Computed values

Compound  Space group  Theory  Result  measured
Sr4Au  Pm-3m  r2SCAN meta-GGA  E_hull 8 meV/atom; cohesive energy of the solid 2.47 eV per atom; electronic DOS g(EF) 0.71 per eV per atom; bare Sommerfeld coefficient 8.40 mJ/(mol K²); theoretical density 3.80 g cm⁻³; ΔEf with SOC -0.353 eV per atom  -
Cu₁₅Y₄CaBa₁₀O₃₅  P1̄, no. 2  r2SCAN meta-GGA  E_hull 15 meV/atom; cohesive energy of the solid 5.04 eV per atom; electronic DOS g(EF) 0.22 per eV per atom; bare Sommerfeld coefficient 33.1 mJ/(mol K²); theoretical density 6.35 g cm⁻³  Y0.8Ca0.2Ba2Cu3O7 (alloy, Pmmm): Sommerfeld coefficient = 25 mJ/(mol K²) (normal state, overdoped, heat capacity)
Hf4AuInC2  P-6m2  r2SCAN meta-GGA  E_hull 55 meV/atom; cohesive energy of the solid 6.60 eV per atom; electronic DOS g(EF) 0.62 per eV per atom; bare Sommerfeld coefficient 11.60 mJ/(mol K²); theoretical density 12.83 g cm⁻³; ΔEf with SOC -0.802 eV per atom  -
LaSc3  P-6m2  r2SCAN meta-GGA  E_hull 87 meV/atom; cohesive energy of the solid 3.92 eV per atom; electronic DOS g(EF) 1.07 per eV per atom; bare Sommerfeld coefficient 10.08 mJ/(mol K²); theoretical density 4.09 g cm⁻³  -